DFT results

- wurtz-stannite CZSiS, temperature: 300, bands: hse06, carriers: holes, doping: 19: AMSET (r²SCAN's bands fitted to HSE06's, with spin-orbit coupling) S (AMSET, p = 10¹⁹ cm⁻³, T = 300 K) 322 μV K⁻¹
- CsGdO2 [P63/mmc]: r²SCAN calculated E_gap 3.23 eV
- lithium calcium orthosilicate [No. 121]: r²SCAN mass density 2.97 g/cm³, energy above the lowest-energy combination of other phases -19 meV per atom, cohesion energy 5.57 eV per atom
- VCoSi [No. 216]: HSE calculated minimum direct band gap 1.976 eV